When Ir3La7 (No. 186) is calculated with r2SCAN, the reflectance (450 nm) is 47 %, the reflectance (550 nm) is 52 %, the reflectance (633 nm) is 55 % and the reflectance (650 nm) is 56 %.

When LaGaAl2 (Ama2) is calculated with r2SCAN, the reflectance (450 nm) is 60 %, the reflectance (550 nm) is 62 %, the reflectance (633 nm) is 65 % and the reflectance (650 nm) is 65 %.